DFT results

Task: estimate the SCAN+rVV10 result for Co5Ni3 [Cmmm] (+0.75% uniaxial strain along [100]) (remark: doubtful: the run may have ended in a false, metastable or unconverged electronic or spin state).
Answer: electronic DOS in a window of about ±0.2 eV centered on the Fermi energy 0.816 states/eV per atom, degree of spin polarisation around EF -67.61 % and highest spin magnetic moment among all atomic sites 1.969 μ_B